With DFT (r2SCAN), we obtain for MnSiN2 in Pna21 (at 300 K) an a-axis lattice thermal conductivity of a single 100 nm grain of 11 W/(m·K), a b-axis lattice thermal conductivity of a single 100 nm grain of 12 W/(m·K) and a phonon thermal conductivity in the c direction inside one 100 nm grain of 11 W/(m·K). With r²SCAN+rVV10, we obtain for tetragonal Sn(100) on hexagonal YB2(10-11), coincidence cell 4 a separation work of 1.84 J m⁻², a shortest interatomic distance across the interface of 2.33 Å and a Φ(Sn) − Φ(YB2) of 0.936 eV. With DFT (r2SCAN), we obtain for Mn2GaSe4 in Fd-3m a local magnetic moment on Mn of 4.19 μ_B and a local magnetic moment on Ga of 0.06 μ_B. Calculations on YbRu2Si2 in I4/mmm with r²SCAN+rVV10 (remark: doubtful: the average over energy may be far from the value at the Fermi level itself, and can even change the other way) yield a density of states within about 0.2 eV of the Fermi energy of 2.233 states/eV per atom. With DFT (r2SCAN), we obtain for Ir5Zn2GeB2 in P4/mbm a Fermi-level density of states of 0.12 per eV per atom. Calculations on Zr5SnN8 in F-43m with DFT-PBEsol yield a Hill-averaged shear modulus GH of 91.06 GPa, a modulus of elasticity (Hill average) of 238.5 GPa, an elastic stiffness c11 of 301.3 GPa, an elastic stiffness c12 of 162.5 GPa and an elastic stiffness c44 of 109.2 GPa. With hybrid DFT (HSE06), we obtain for Sr3TaO6 in C2/m a calculated bandgap Eg for a single spin orientation of 6.02 eV. With r²SCAN+rVV10, we obtain for NaTl2InI6 in R3 an iodine 5p occupation number per atom of 5.3 and a centroid of the occupied I 5p PDOS (E_VBM = 0) of -1.32 eV. With DFT (r2SCAN), we obtain for Ca2Au2CoNiP4 in C222 (remark: doubtful: two programs disagree under PBEsol) a largest local magnetic moment (spin contribution) of 1.521 μ_B. Calculations on PbSnSe2 in P4mm with vdW-DF3-opt2 yield a calculated Eg of 0.00 eV. Calculations on Im-3m Na(110) on Im-3m Fe(110) with r²SCAN+rVV10 yield a separation work of 1.53 J m⁻², a shortest interatomic distance across the interface of 2.83 Å and a Φ(Na) − Φ(Fe) of -2.16 eV. Calculations on ZrTaSe4 in P2/m with r²SCAN+rVV10 yield a dip position in the reflection spectrum of 400 nm and a dip reflectivity R_dip of 20 %. With MACE-MPA-0 (machine-learned potential), we obtain for FeAgPd5Cu2 in Fmm2 a mean atomic volume of 14.6 Å3/atom. Calculations on B8 aluminium phosphide (pressurized to 4 GPa) with DFT (r2SCAN) yield a lowest optical phonon frequency at Γ (imaginary shown as negative) of 201.8 cm^-1. Calculations on La5AsTe4 in I4/mmm with r²SCAN+rVV10 yield a nearest-neighbour bond length d(La–As) of 2.98 Å and a nearest-neighbour bond length d(La–Te) of 3.21 Å. With DFT (r2SCAN), we obtain for HfPd6Au2 in P42/mnm a Hf-5d N(EF) per eV per Hf atom of 0.37, a Pd-4d N(EF) per eV per Pd atom of 0.30 and an Au-5d N(EF) per eV per Au atom of 0.10. With HISS, we obtain for Zr2TiN3 in Immm a mean atomic volume of 11.0 Å3/atom. With DFT (r2SCAN), we obtain for Ti5C4N in R-3m a mean atomic volume of 10.0 Å3/atom. Calculations on Cs2PuO2Br4 in P21/c with r²SCAN+rVV10 yield an electron density-of-states effective mass of 16 m₀, an effective DOS Nc (T = 300 K) of 1.5e+21 per cm³, an E(next same-spin CB) − E(lowest CB) of 0.00 eV, an E_CBM(opposite spin) − E_CBM of 0.35 eV, an effective mass of a hole (m*h) of 9.2 m₀ and a density-of-states mass md* for holes of 5.6 m₀. With r²SCAN+U and HSE06, we obtain for CaFe2F10 in Pc a stiffness matrix element C44 of 21.0 GPa, a stiffness matrix element C55 of 13.4 GPa, a stiffness matrix element C66 of 21.2 GPa, a stiffness matrix element C15 of -0.8 GPa, a stiffness matrix element C25 of 2.1 GPa and a stiffness matrix element C35 of -14.2 GPa. Calculations on K4Na2PBi in P-6m2 with sX-LDA yield a calculated minimum direct band gap of 0.151 eV. Calculations on Sn4SbTeSe2 in P2/m with r²SCAN+rVV10 yield a mean atomic volume of 28.1 Å3/atom. With hybrid DFT (HSE06), we obtain for ordered In0.75Al0.25P(210) surface in P-43m (P termination above InAl, from the bulk band edges) a surface electron affinity (EA) of 3.43 eV. Calculations on SrHg2Al2 in I4/mmm with hybrid DFT (HSE06) yield a mean atomic volume of 23.5 Å3/atom. Calculations on MnCr2S4 (manganese thiochromite) in C2/m (for T = 300 K) with DFT (r2SCAN) yield a phonon frequency below which 50% of the heat is carried for a grain size of 100 nm of 93 cm^-1 and a phonon frequency below which 90% of the heat is carried for a grain size of 100 nm of 204 cm^-1. Calculations on CuMnTeO6 in P42nm with DFT (r2SCAN) yield a Cu spin moment magnitude (with SOC) of 0.79 μ_B, a Mn spin moment magnitude (with SOC) of 2.72 μ_B and a total ms (with SOC) of 2.00 μB per formula unit. With r²SCAN+U, we obtain for AgCrO2 (silver chromium dioxide) in P2/c (for T = 600 K) a size of cubic forces relative to harmonic forces in per cent for classical thermal motion of 22, a four-phonon scattering as a percentage of all scattering of heat-carrying phonons of 22 and a percentage of κ_lat carried by phonon coherences of 1. With r²SCAN+U+rVV10, we obtain for NaWBr6 in C2/c a splitting between the top valence band and the next same-spin band of 0.10 eV. With PET-OMat-S (machine-learned potential), we obtain for MgSc3N in Pm-3m a lowest optical phonon frequency at Γ (imaginary shown as negative) of 189.5 cm^-1. Calculations on MgCdCu3Sn in P63mc with DFT-PBEsol yield a bulk modulus K of 98 GPa. With PET-OMat-S (machine-learned potential), we obtain for Ru2CoAl2 in I4/mmm a lowest optical phonon frequency at Γ (imaginary shown as negative) of 143.6 cm^-1. With r²SCAN+rVV10 with HSE06 band edges, we obtain for a Ge self-interstitial (Ge_i) in PdGeO4 in C2/m (remark: further charges may be stable) a (3+/4+) defect level above the top of the valence band of 1.27 eV and a (3+/4+) defect level below the bottom of the conduction band of 1.84 eV.